DFT results

BaPaZnP3 (P21/m) was studied in r2SCAN+rVV10, where its mean Bader charge (Ba) equals 1.40 e, its mean Bader charge (Pa) equals 2.00 e, its mean Bader charge (Zn) equals 0.53 e and its mean Bader charge (P) equals -1.31 e.

Within r2SCAN+rVV10, Cs2AmBr6 (P-3m1) is found to have a mean Bader charge (Cs) of 0.86 e, a mean Bader charge (Am) of 1.94 e and a mean Bader charge (Br) of -0.61 e.